Calculated properties

Within r²SCAN, Zr3Bi (P4/mmm) is found to have a hull distance of 76 meV/atom, a cohesive energy (E_coh) of 5.09 eV atom⁻¹, a D(E_F) of 0.96 per eV per atom, a γ_bare of 9.08 mJ/(mol K²), a density of 8.71 g/cm3 and a formation energy per atom including spin-orbit coupling of -0.215 eV atom⁻¹.